{"formula": "Fe2PtPdNi2", "sg": "P4/mmm, tetragonal", "xc": "HSE06", "remark": "another spin order may be lower", "magnetic moment per formula unit [μB]": 9.16}
{"formula": "Sr2SbF", "sg": "P42/mmc, tetragonal", "xc": "r2SCAN", "magnetic moment per formula unit [μB]": 0.00}
{"formula": "Nowotny–Juza LiCdP", "xc": "r2SCAN", "magnetic moment per formula unit [μB]": 0.00}
{"formula": "Ag2V2O7", "sg": "C2/m, monoclinic", "xc": "r2SCAN", "magnetic moment per formula unit [μB]": 0.00}
{"formula": "MgPt2O4", "sg": "I41/a, tetragonal", "xc": "r2SCAN", "magnetic moment per formula unit [μB]": 0.00}
{"formula": "HfAs2Se2", "sg": "R-3m, rhombohedral", "xc": "r2SCAN+rVV10", "magnetic moment per formula unit [μB]": 0.00}
{"formula": "ScGe2Te2", "sg": "R-3m, rhombohedral", "xc": "PBEsol", "magnetic moment per formula unit [μB]": 0.00}
{"formula": "Fr2BaAm2O7", "sg": "I4/mmm, tetragonal", "xc": "r2SCAN", "magnetic moment per formula unit [μB]": 0.00}
{"formula": "Pr4O4Se3", "sg": "Amm2, orthorhombic", "xc": "HSE06", "remark": "4f moments left out", "magnetic moment per formula unit [μB]": 0.00}
{"formula": "dicalcium cuprate", "sg": "Immm, orthorhombic", "xc": "r2SCAN", "magnetic moment per formula unit [μB]": 0.00}
{"formula": "Ni4Au", "sg": "C2/m, monoclinic", "xc": "r2SCAN", "remark": "another spin order may be lower", "magnetic moment per formula unit [μB]": 2.84}
{"formula": "Fe6PtNi", "sg": "P-6m2", "xc": "r2SCAN", "remark": "another spin order may be lower", "magnetic moment per formula unit [μB]": 18.72}